Calculated properties

Within r2SCAN+U, CsCeMnO3 (space group Cmcm) is found to have a shear modulus of 16.5 GPa, an elastic modulus of 43.9 GPa, a Poisson's coefficient ν of 0.33, a density of 5.11 g/cc, a bulk modulus B of 39.4 GPa and an elastic anisotropy index Aᵁ of 12.
Within r2SCAN, hexagonal titanium bismuth arsenide (Ti2BiAs) (space group P6_3/mmc, no. 194) is found to have a shear modulus of 61.7 GPa, an elastic modulus of 155 GPa, a Poisson's coefficient ν of 0.25, a density of 7.91 g/cc, a bulk modulus B of 105 GPa and an elastic anisotropy index Aᵁ of 0.69.
Within r2SCAN, tetragonal Be2Cm2GeO7 (space group P-42_1m, no. 113) is found to have an average Bader charge of Be of 1.76 e, a ⟨q_Bader⟩(Cm) of 2.17 e, an average Bader charge of Ge of 2.48 e and an average Bader charge of O of -1.48 e.
Within SevenNet-l3i5 (machine-learned potential), monoclinic Pb6S5Se (space group C2/m, no. 12) is found to have a mean atomic volume of 27.6 Å3/atom.
Within r2SCAN+rVV10, orthorhombic cesium silver uranium telluride (CsAgUTe3) (space group Cmcm, no. 63) is found to have a total magnetic moment per atom of 0.00 μB per atom.
SrHfCu10 (space group Pmmm) was studied in r2SCAN, where its Hf 5d PDOS per atom integrated over occupied states equals 3.1, its barycentre of the filled part of the Hf 5d band referenced to the Fermi energy equals -2.68 eV, its Cu 3d PDOS per atom integrated over occupied states equals 9.8 and its barycentre of the filled part of the Cu 3d band referenced to the Fermi energy equals -3.20 eV.
hexagonal calcium iridium aluminum silicide (Ca3IrAl3Si2) (space group P-62m, no. 189) was studied in PBEsol, where its mean atomic volume equals 19.4 Å3/atom.
Within r2SCAN, trigonal ScAlTeO6 (space group P-31c, no. 163) (T/K = 600) is found to have a phonon thermal conductivity along the a axis of 6.7 W/mK, a lattice thermal conductivity κ_l in the b direction of 6.7 W/mK and a lattice thermal conductivity along [001] of 5.0 W/mK.
Within r2SCAN, a (100)-oriented monoclinic La6Ti3O5Se9 surface (space group C2/m, no. 12) (terminated by LaSe2 over La) is found to have a work function φ of 2.16 eV.
CsPaN2 (space group R-3m) was studied in r2SCAN, where its energy above the ground-state hull equals 0.0 meV/atom, its atomisation energy per atom equals 5.48 eV/atom, its density equals 8.08 g/cc and its E_form (SOC) equals -1.340 eV/atom.
orthorhombic lithium actinium zirconium nitride (LiAcZr2N4) (space group Cmcm, no. 63) was studied in HSE06, where its computed E_g^dir equals 1.14 eV, its computed band gap in the presence of spin-orbit coupling equals 0.87 eV and its computed smallest direct gap including spin–orbit coupling (SOC) equals 1.14 eV.
Within r2SCAN, hexagonal Nb-Pd-Sn compound NbPdSn (space group P6_3/mmc, no. 194) is found to have a distance between the nearest palladium and tin atoms of 2.65 Å and a shortest Nb–Nb distance of 2.93 Å.
triclinic SO (space group P-1, no. 2) was studied in r2SCAN+rVV10, where its density equals 2.03 g/cc, its signed distance to the hull of all other phases (positive above) equals 10 meV/atom and its atomisation energy per atom equals 3.75 eV/atom.
Within r2SCAN, Ca2Cu2As3 (space group Cmcm) is found to have a free-carrier plasma energy without interband screening of 2.71 eV, a lowest principal unscreened plasma frequency of 1.57 eV, a position of the lowest plasmon resonance of 15.19 eV, an α_s (opaque sample) of 60 %, a T_lum (film thickness 10 nm) of 51 % and a spectral width of the indefinite-permittivity range of 0.00 eV.
Within r2SCAN with HSE06 band edges, La on Ba's site in Ba2BN2F (space group Pnma) (site 4c at 0.03 0.25 0.17, in the growth that favours it most) is found to have a midgap formation energy of -0.58 eV.
CH6F6N3P (space group R-3m) was studied in HSE06+D3, where its computed smallest direct gap equals 7.199 eV.
Within r2SCAN, for the best-conducting or the mean polarisation, kappa-Zr9Mo4Co is found to have a lowest plasmon energy (best-conducting or mean polarization) of 18.98 eV.
tetragonal sodium uranium oxide (Na4UO5) (space group I4/m, no. 87) (T/K = 300) was studied in r2SCAN, where its cutoff frequency for 50% of the phonon heat transport equals 53 cm-1 and its cutoff frequency for 90% of the phonon heat transport equals 311 cm-1.
Within rVV10, trigonal HfSeTe (space group P3m1, no. 156) is found to have a lowest q = 0 optical phonon frequency ν_opt (minus sign if imaginary) of 79.96 cm-1.
Within HSE06, Hf on In's site next to Li on Zn's site in InGaZnO4 (space group P2/m) (an ordered alloy) (remark: shallow levels aren't counted) is found to have a most positive stable charge state of 2 e and a lower limit of the stable charge-state range of 0 e.
Within r2SCAN with HSE06's shift, amorphous Hf95Y5 oxide (remark: a learned potential made the glass) is found to have a computed optical band gap E_g from the Tauc plot of 5.510 eV and a refractive index at 633 nm of 2.078.
The (210) facet of cubic strontium hafnium oxide (Sr6HfO8) (space group Fm-3m, no. 225) (terminated by O over Sr2HfO2 and, on the other side, terminated by O over Sr4O2) was studied in r2SCAN, where its average surface energy of the two slab faces equals 1.04 J m⁻², its filled surface-state position with respect to the VB maximum equals 0.67 eV, its depth of empty surface states below the conduction band minimum equals 0.82 eV and its half the trace of the mean surface stress tensor (tensile positive) equals 0.3 N/m.
ordered Hf0.5Zr0.5O2 (space group Pc, no. 7) was studied in r2SCAN, where its formation enthalpy equals -3.77 eV/atom.
A S monovacancy in rhombohedral CdAlSbS (space group R3m, no. 160) was studied in HSE06, where its (2+/0) defect level above the top of the valence band equals 0.20 eV and its (2+/0) defect level below the bottom of the conduction band equals 0.85 eV.
trigonal hafnium tin selenide (HfSn2Se6) (space group P-3m1, no. 164) was studied in LDA, where its computed smallest direct gap equals 0.813 eV.
Within HSE06, CaMn2(P2O7)2 (space group P1) is found to have a computed E_g^dir of 3.05 eV.
Y4AgAl3 (space group Pmmm) was studied in HSE06, where its lowest q = 0 optical phonon frequency ν_opt (minus sign if imaginary) equals 26.63 cm-1.
Within r2SCAN with HSE06 band edges, a substitutional Mg impurity at the Pr site in monoclinic praseodymium holmium sulfide (PrHo3S6) (space group P2_1/m, no. 11) (at the defect's most favorable μ limit) is found to have a midgap formation energy of 1.15 eV.
Within SOGGA, a neutral Sr monovacancy in cubic Sr-Pd-Ag compound SrPdAg4 (space group F-43m, no. 216) (periodic cell with 24 atoms) is found to have an electronic DOS in a window of about ±0.4 eV centered on the Fermi energy of 0.301 states/eV per atom.
Within r2SCAN+rVV10, orthorhombic ordered CaTe0.5Se0.5 (space group Pmmn, no. 59) is found to have a computed band gap of 1.89 eV.
monoclinic potassium sodium neptunium selenide (K3NaNp2Se6) (space group C2/m, no. 12) was studied in r2SCAN+rVV10, where its main component V_zz of the EFG tensor at Na equals 0.29 ×10²¹ V/m², its EFG asymmetry (Na) equals 0.28, its modulus of the sodium nuclear quadrupole coupling e²Qq/h equals 0.717 MHz and its highest NQR transition frequency for Na equals 0.363 MHz.
BaAgScTe3 (space group Cmcm) (temperature: 600, bands: hse06, carriers: electrons, doping: 19) was studied in r2SCAN's bands fitted to HSE06's (with spin-orbit coupling), where its band gap used in the calculation (HSE06 with spin-orbit coupling) equals 0.83 eV.